DFT results

## SrSn₂Bi (P4/mmm)
r2SCAN+rVV10 results
volume of the unit cell: 117.8 Å³
number of atoms in the cell: 4

## Cu₂HfS₃ (C2/m)
r²SCAN results
volume of the unit cell (Z = 4): 444.0 Å³

## Sr2ZrPbO6 (P4/mmm)
AM05 results
volume of the unit cell (Z = 1): 146.3 Å³

## Ti3Mo2Rh (P4/mmm)
HSE06 results
volume of the unit cell (Z = 1): 90.94 Å³

## MgHF (Pmn21)
vdW-DF-C09 results
volume of the unit cell: 64.34 Å³
number of formula units Z: 2

## Tl3Nd2HoS6 (C2/m)
r2SCAN+rVV10 results
volume of the unit cell: 645.1 Å³
number of formula units Z: 2

## Cs2As3 (Fmmm)
vdW-DF3-opt1 results
volume of the unit cell (40 atoms): 1520 Å³

## MgLaNi₂Ge₂ (P3̄m1)
PET-OMat-S (machine-learned potential) results
volume of the unit cell (6 atoms): 107.3 Å³

## Y₅Mn₂Fe₈ (I4₁/a)
GGA-PBE results
volume of the unit cell (Z = 4): 954.6 Å³

## Fe3Co4Ge2 (P-3m1)
HISS results
remark: doubtful
volume of the unit cell (9 atoms): 108.8 Å³

## h-BN
LDA results
volume of the unit cell (4 atoms): 35.14 Å³

## hexagonal diamond Si (P63/mmc)
SCAN results
volume of the unit cell (4 atoms): 79.96 Å³
volume per atom: 19.99 Å³